formula & space group & system & functional & remark & result \\
\hline
Pmmn CuTe (001) on a P2$_{1}$2$_{1}$2 Pd$_{7}$Se$_{4}$ (110) substrate & - & - & r²SCAN+rVV10 & - & d$_{min}$ (film–substrate) 2.62 Å \\
ZrGeTe$_{3}$Se & Cmc2$_{1}$ & - & r²SCAN+rVV10 & - & in-plane effective electron mass m*$_{e}$,∥ 0.39 mₑ; electron DOS mass m$_{de}$ 0.89 mₑ; conduction-band effective DOS at 300 K 2.1e+19 cm^-3; energy offset of the second conduction band from the first 0.00 eV; hole eff. mass 0.51 mₑ; hole mass m$_{h}$ along the layers 0.48 mₑ \\
InV3O8 & P1 & - & r²SCAN+U & without LO-TO splitting & highest optical phonon frequency at Γ 952 cm-1 \\
Li$_{2}$Si & R-3m & - & DFT (r2SCAN) & - & majority-minus-minority spin polarisation of the current 0.00 %; ħω_p (minimum over directions) 2.43 eV; plasma frequency maximized over polarization directions 4.78 eV; ρ$_{0λ}$ 23.1 10⁻¹⁶ Ω m²; ρλ figure of merit along the optimum axis 17.5 10⁻¹⁶ Ω m²; resistivity scaling figure of merit ρ$_{0}$ × λ (worst axis) 65.8 10⁻¹⁶ Ω m² \\
La4N2Se3 & C2/c & (110) surface, ending in LaN over Se, from the bulk band edges & r²SCAN+rVV10 & - & surface electron affinity χ 2.55 eV \\
TaAs & I41md & - & DFT (r2SCAN) & - & Ta phonon band center 146 cm-1; As phonon band center 224 cm-1 \\
WScC$_{2}$ & I4$_{1}$/amd & - & isotropic Eliashberg theory in PBEsol & - & superconducting transition temperature from isotropic Eliashberg theory 6.6 K \\
NaAmC$_{2}$O$_{6}$ & Pmc2$_{1}$ & - & DFT (r2SCAN) & - & mean atoms-in-molecules (AIM) basin volume for Na 7.9 Å^3; mean atoms-in-molecules (AIM) basin volume for Am 17.0 Å^3; mean atoms-in-molecules (AIM) basin volume for C 3.3 Å^3; mean atoms-in-molecules (AIM) basin volume for O 14.0 Å^3 \\
Au$_{6}$RbCs$_{3}$S$_{5}$ & P31m & - & hybrid DFT (HSE06) & - & theoretical minimum direct energy gap 3.12 eV; theoretical E$_{g}$^SOC 2.99 eV; theoretical minimum direct band gap with spin-orbit coupling 3.03 eV \\
VHf$_{2}$Ba$_{3}$O$_{9}$ & C2/m & - & r²SCAN+U & - & atomic volume 13.8 A^3/atom \\
CrTiSi$_{4}$ & P2 & - & DFT (r2SCAN) & - & 11 component of the elastic stiffness tensor in Voigt notation 359 GPa; 12 component of the elastic stiffness tensor in Voigt notation 57.4 GPa; 13 component of the elastic stiffness tensor in Voigt notation 56.4 GPa; 22 component of the elastic stiffness tensor in Voigt notation 418 GPa; 23 component of the elastic stiffness tensor in Voigt notation 55.4 GPa; 33 component of the elastic stiffness tensor in Voigt notation 331 GPa \\
VYOSe$_{2}$ & C2/m & - & DFT (LDA) & - & N(E) within ~0.2 eV of E$_{F}$ 0.820 states/eV per atom; spin polarisation near the Fermi level 96.94 %; maximum local spin moment 1.833 μB \\